First-principles data

formula, space group, method, remark, result
Co₅Ba₅O₁₄, "C2, no. 5", r²SCAN+U, -, E above hull 2 meV atom⁻¹; crystal density 6.06 g cm⁻³
calcite-type VBO3, R-3c, r²SCAN+U, -, E above hull 0.0 meV atom⁻¹; crystal density 4.05 g cm⁻³
YTlSiS₄, "P2₁2₁2₁, no. 19", r²SCAN+rVV10, -, E above hull 0.0 meV atom⁻¹; cohesion energy 4.77 eV/atom; crystal density 4.39 g cm⁻³; formation energy with SOC -1.341 eV/atom
Ru₃Ba₄O₁₀, "Cmce, no. 64", DFT (r2SCAN), -, E above hull 0.0 meV atom⁻¹; cohesion energy 5.43 eV/atom; crystal density 6.69 g cm⁻³
ZnAg₂KF₅, "Immm, no. 71", DFT (r2SCAN), -, E above hull 51 meV atom⁻¹; cohesion energy 3.42 eV/atom; crystal density 5.21 g cm⁻³
BaAg2PbCl6, R3, r²SCAN+rVV10, -, E above hull 70 meV atom⁻¹; cohesion energy 3.50 eV/atom; crystal density 4.64 g cm⁻³; formation energy with SOC -1.514 eV/atom
ScBaKF₆, "P3̄1c, no. 163", DFT (r2SCAN), -, E above hull 69 meV atom⁻¹; cohesion energy 5.30 eV/atom; crystal density 3.31 g cm⁻³
CuCeRb₂F₈, "P1̄, no. 2", DFT (r2SCAN), -, E above hull 51 meV atom⁻¹; cohesion energy 4.51 eV/atom; crystal density 4.43 g cm⁻³
CdLa₂B₁₀O₁₉, "C2, no. 5", DFT (r2SCAN), -, E above hull 0.0 meV atom⁻¹; cohesion energy 6.68 eV/atom; crystal density 4.04 g cm⁻³
CuBiLiO₃, "P1̄, no. 2", DFT (r2SCAN), -, E above hull 54 meV atom⁻¹; cohesion energy 3.98 eV/atom; crystal density 6.80 g cm⁻³; formation energy with SOC -1.207 eV/atom
strontium orthogermanate, "P2₁/m, no. 11", DFT (r2SCAN), -, E above hull 71 meV atom⁻¹; cohesion energy 5.37 eV/atom; crystal density 4.70 g cm⁻³
La₃NSe₃, "Pnma, no. 62", r²SCAN+rVV10, -, E above hull 0.0 meV atom⁻¹; cohesion energy 5.90 eV/atom; crystal density 6.02 g cm⁻³
NpCu₂Cs₃Cl₉, "P3̄m1, no. 164", r²SCAN+U+rVV10, -, E above hull 39 meV atom⁻¹; crystal density 4.27 g cm⁻³; formation energy with SOC -1.864 eV/atom
TlScGeI6, P312, r²SCAN+rVV10, -, E above hull 35 meV atom⁻¹; cohesion energy 3.02 eV/atom; crystal density 4.98 g cm⁻³; formation energy with SOC -0.840 eV/atom
LaSi₂P₆, "Cmc2₁, no. 36", DFT (r2SCAN), -, E above hull 0.0 meV atom⁻¹; cohesion energy 4.30 eV/atom; crystal density 3.34 g cm⁻³
GaHI₄, "P1̄, no. 2", r²SCAN+rVV10, -, E above hull 13 meV atom⁻¹; cohesion energy 2.21 eV/atom; crystal density 4.53 g cm⁻³; formation energy with SOC -0.338 eV/atom
RaAt₂, "Fm3̄m, no. 225", r²SCAN+rVV10, -, E above hull 39 meV atom⁻¹; crystal density 6.68 g cm⁻³; formation energy with SOC -1.611 eV/atom
AgRaBr₃, "C2/m, no. 12", r²SCAN+rVV10, -, E above hull 61 meV atom⁻¹; cohesion energy 3.48 eV/atom; crystal density 5.55 g cm⁻³; formation energy with SOC -1.614 eV/atom
InSbF6, C2/m, DFT (r2SCAN), -, E above hull 97 meV atom⁻¹; cohesion energy 3.82 eV/atom; crystal density 4.06 g cm⁻³; formation energy with SOC -2.537 eV/atom
RbHg2InF8, P-1, DFT (r2SCAN), -, E above hull 64 meV atom⁻¹; cohesion energy 3.14 eV/atom; crystal density 6.17 g cm⁻³; formation energy with SOC -2.201 eV/atom
C₇H₁₃N₃O₃, "P2₁, no. 4", r²SCAN+rVV10, -, E above hull 102 meV atom⁻¹; cohesion energy 4.54 eV/atom; crystal density 1.43 g cm⁻³
PdNa₄GeO₆, "C2, no. 5", DFT (r2SCAN), -, E above hull 19 meV atom⁻¹; cohesion energy 4.03 eV/atom; crystal density 4.74 g cm⁻³
LaAl₃B₄O₁₂, "R32, no. 155", DFT (r2SCAN), -, E above hull 0.0 meV atom⁻¹; cohesion energy 6.74 eV/atom; crystal density 4.06 g cm⁻³
InNaGe₂O₆ pyroxene, -, DFT (r2SCAN), -, E above hull 0.0 meV atom⁻¹; cohesion energy 4.74 eV/atom; crystal density 5.01 g cm⁻³
ZnCu₂SiTeSe₃, "Cm, no. 8", DFT (r2SCAN), -, E above hull 30 meV atom⁻¹; cohesion energy 3.38 eV/atom; crystal density 5.42 g cm⁻³; formation energy with SOC -0.404 eV/atom
PdPm₂BaO₅, "P4/mbm, no. 127", DFT (r2SCAN), 4f levels left out, E above hull 0.0 meV atom⁻¹; crystal density 7.66 g cm⁻³
HoPr₂Na₃Se₆, "C2/m, no. 12", r²SCAN+rVV10, 4f levels left out, E above hull 5 meV atom⁻¹; crystal density 5.17 g cm⁻³
UCl₄F, "I4/m, no. 87", r²SCAN+rVV10, -, E above hull 3 meV atom⁻¹; cohesion energy 4.36 eV/atom; crystal density 4.04 g cm⁻³; formation energy with SOC -2.357 eV/atom
BeGeSb₂, "I4̄2d, no. 122", r²SCAN+rVV10, -, E above hull 15 meV atom⁻¹; cohesion energy 3.37 eV/atom; crystal density 5.38 g cm⁻³; formation energy with SOC 0.016 eV/atom
CaSrTeSe, "R3m, no. 160", r²SCAN+rVV10, -, E above hull 42 meV atom⁻¹; cohesion energy 4.49 eV/atom; crystal density 4.46 g cm⁻³; formation energy with SOC -2.141 eV/atom
Ag₃ScP₂O₈, "C2/m, no. 12", DFT (r2SCAN), -, E above hull 17 meV atom⁻¹; cohesion energy 5.05 eV/atom; crystal density 5.24 g cm⁻³
NpCaCsCl₆, "P3̄1c, no. 163", r²SCAN+U, -, E above hull 49 meV atom⁻¹; crystal density 3.02 g cm⁻³